DFT results

With r²SCAN+rVV10, we obtain for AgTe₅ (011) (Cmcm) a WF of 4.93 eV. With r²SCAN+rVV10, we obtain for BiY₄Te₇ (001) (P4̄m2) a WF of 5.75 eV. With DFT-r2SCAN, we obtain for Au₅SrBa₅ (001) (C2/m) (terminated by Ba over BaAu) a WF of 2.31 eV. With DFT-r2SCAN, we obtain for Zn₂MgLa (100) (Fm3̄m) (terminated by a half layer of Zn over LaMg) a WF of 3.74 eV. With DFT-r2SCAN, we obtain for Fe₂MgCu₃O₈ (011̄2) (R3̄m) (terminated by Cu₂O₄ over Fe) a WF of 6.16 eV. Calculations on a free-standing 2D crystal of ReWSeS₃ (uniaxial ε = -2% along the shortest lattice translation) with DFT-PBEsol (remark: doubtful) yield a WF of 4.25 eV. With DFT-r2SCAN, we obtain for InRu₃V₂ (101̄1) (P3̄m1) a WF of 4.11 eV. With DFT-r2SCAN, we obtain for Tm₁₁Ce₄S₂₂ (001) (C2/m) (terminated by S over S and Tm) a WF of 3.59 eV. Calculations on InY₄Li₂Ge₄ (001) (C2/m) with DFT-r2SCAN yield a WF of 3.05 eV. Calculations on Ni₈La₁₆O₃₃ (103) (I4̄) (terminated by 5 O (out of 9 O) over O and O) with DFT-r2SCAN yield a WF of 4.84 eV. With r²SCAN+rVV10, we obtain for Pb₂Ag₃Si₃P₆ (110) (I4̄3m) a WF of 4.96 eV. With DFT-HSE06, we obtain for a free-standing 2D crystal of MnPSe₄ (C2/m) (2 monolayers) a WF of 5.35 eV. With DFT-r2SCAN, we obtain for the (01-12) surface of Mn2Cu3Ga (R-3m) a WF of 4.03 eV. Calculations on MnMoTa₄ (110) (P4/mmm) (spin-paired calculation) with DFT-r2SCAN yield a WF of 4.63 eV. Calculations on Pd₂Ta₃ (001) (I4/mmm) (terminated by Pd over Ta) with DFT-r2SCAN yield a WF of 4.43 eV. With DFT-HSE06, we obtain for Rh₂V (001) (Pnma) (film thickness 15.3 Å) a WF of 4.39 eV. Calculations on the (001) surface of V2Ni3 (Cmcm) (8.2 Å film) with v2-sregTM (remark: doubtful) yield a WF of 4.96 eV. Calculations on IrSr₃LiO₆ (001) (C2/c) (terminated by Sr over O) with DFT-r2SCAN yield a WF of 2.37 eV. With DFT-r2SCAN, we obtain for Rh₃Ni₂La (0001) (P6/mmm) (terminated by 3 Rh over LaNi₂) a WF of 5.14 eV. Calculations on the (110) surface of Sc6MgNi2 (Immm) (no spin) with DFT-r2SCAN yield a WF of 3.40 eV. Calculations on Al₃Ta₂Hf₂ (112̄1) (P6/mmm) with DFT-r2SCAN yield a WF of 4.24 eV. With r²SCAN+rVV10, we obtain for a free-standing 2D crystal of Si₂Te (Cmcm) (3 monolayers) a WF of 4.14 eV. Calculations on the (110) surface of LiBi (P4/mmm) (16.5 Å film) with DFT-PBEsol yield a WF of 3.85 eV. Calculations on FeMnSi (112̄1) (P6̄2m) (terminated by 2 Si over 2 Mn) with DFT-r2SCAN yield a WF of 4.65 eV.